Calculated properties

At the r2SCAN+rVV10 shifted to the HSE06 gap level, AgB$_2$PO$_6$ (space group C2/c) shows a refractive index at 589 nm in a direction 35° from the a axis of 1.70, an index of refraction for b-polarized light (589 nm) of 1.71 and a refractive index at 589 nm at 14° to the c axis of 1.75.
At the r2SCAN+rVV10 shifted to the HSE06 gap level, KPdInCl$_6$ (space group P312) shows an index of refraction at 589 nm for light polarized perpendicular to the c-axis of 1.87 and a n$_c$(589 nm) of 1.81.
According to r2SCAN+rVV10 shifted to the HSE06 gap, C15H18O5 (space group P21) has a refractive index at 589 nm at 39° to the c axis of 1.54, an index of refraction for b-polarized light (589 nm) of 1.80 and a refractive index at 589 nm in a direction 39° from the a axis of 2.09.
At the r2SCAN shifted to the HSE06 gap level, BaSbS$_2$F (space group P4/nmm) shows an index of refraction at 589 nm for light polarized perpendicular to the c-axis of 2.05 and a n$_c$(589 nm) of 2.77.
According to r2SCAN+rVV10 shifted to the HSE06 gap, C$_{21}$H$_{15}$BiO$_6$ (space group R3) has an index of refraction at 589 nm for light polarized perpendicular to the c-axis of 1.99 and a n$_c$(589 nm) of 1.78.
At the r2SCAN shifted to the HSE06 gap level, NiHf2S4 (space group Cm) shows a refractive index at 589 nm in a direction 51° from the a axis of 3.81, a refractive index at 589 nm at 23° to the c axis of 4.23 and an index of refraction for b-polarized light (589 nm) of 4.25.
According to r2SCAN shifted to the HSE06 gap, CsCuSc$_2$S$_4$ (space group Cmcm) has an a-axis refractive index at 589 nm of 2.92, an index of refraction for b-polarized light (589 nm) of 2.65 and a n$_c$(589 nm) of 3.05.
According to r2SCAN+rVV10 shifted to the HSE06 gap, fibrous red phosphorus has a refractive index at 589 nm in a direction 41° from the a axis of 3.02, a refractive index at 589 nm at 45° to the c axis of 3.21 and a refractive index at 589 nm in a direction 34° from the b axis of 3.51.
At the r2SCAN shifted to the HSE06 gap + SOC level, Rb3Bi2Cl9 (space group P321) shows an index of refraction at 589 nm for light polarized perpendicular to the c-axis of 2.02 and a n$_c$(589 nm) of 2.03.
According to r2SCAN+rVV10 shifted to the HSE06 gap, ordered CrSeI$_{0.5}$Br$_{0.5}$ (space group Pmm2) has an a-axis refractive index at 589 nm of 3.27, an index of refraction for b-polarized light (589 nm) of 1.94 and a n$_c$(589 nm) of 2.97.
At the r2SCAN+rVV10 shifted to the HSE06 gap level, CsYCoSe$_3$ (space group Cmcm) shows an a-axis refractive index at 589 nm of 2.59, an index of refraction for b-polarized light (589 nm) of 2.25 and a n$_c$(589 nm) of 2.68.
At the r2SCAN+rVV10 shifted to the HSE06 gap level, C$_8$H$_8$N$_2$O$_3$ (space group P$\bar{1}$) shows a refractive index at 589 nm in a direction 45° from the a axis of 1.48, a refractive index at 589 nm at 16° to the c axis of 1.93 and a refractive index at 589 nm in a direction 40° from the b axis of 2.12.
At the r2SCAN shifted to the HSE06 gap level, Na$_2$LiGaAs$_2$ (space group Cmce) shows an a-axis refractive index at 589 nm of 3.70, an index of refraction for b-polarized light (589 nm) of 3.33 and a n$_c$(589 nm) of 3.50.
According to r2SCAN shifted to the HSE06 gap, ZnLi₂GeS₄ (space group Pc, monoclinic) has a refractive index along c* at a wavelength of 589 nm of 2.21, an index of refraction for b-polarized light (589 nm) of 2.24 and an a-axis refractive index at 589 nm of 2.24.
According to r2SCAN shifted to the HSE06 gap, ordered Rb$_{0.5}$Na$_{0.5}$BH$_4$ (space group P3m1) has an index of refraction at 589 nm for light polarized perpendicular to the c-axis of 1.52 and a n$_c$(589 nm) of 1.51.
According to r2SCAN+rVV10 shifted to the HSE06 gap, C$_8$H$_8$Br$_2$N$_2$O$_3$ (space group Cc) has a refractive index at 589 nm at 33° to the c axis of 1.71, a refractive index at 589 nm in a direction 30° from the a axis of 1.75 and an index of refraction for b-polarized light (589 nm) of 1.81.